crystal & symmetry & theory & result \\
\hline
Cd$_{2}$SrN$_{2}$ & No. 164 & r²SCAN+rVV10 & unit cell volume (5 atoms) 81.48 Å³ \\
Zn$_{2}$PbSnSeTe$_{3}$ & No. 6 & BEEF-vdW & unit cell volume 264.0 Å³; number of atoms in the cell 8; volume per atom 33.00 Å³ \\
TlNbSeBr4 & C2 & r²SCAN & unit cell volume 457.5 Å³; number of formula units Z 2 \\
TiAlSi & Cmcm & LDA & conventional cell volume 171.7 Å³; number of atoms in the cell 12 \\
Hf$_{9}$RbN$_{10}$ & No. 194 & r²SCAN & volume of the unit cell 496.8 Å³; number of atoms in the cell 40; volume per atom 12.42 Å³ \\
Y5Te5Se2 & C2/m & r²SCAN+rVV10 & cell volume 717.8 Å³; number of atoms in the cell 24 \\
CuRu$_{2}$Co & No. 123 & r²SCAN & cell volume V (4 atoms) 49.89 Å³ \\
PbZrO3 & Amm2 & SevenNet-0 (machine-learned potential) & unit cell volume 152.3 Å³; number of atoms in the cell 10 \\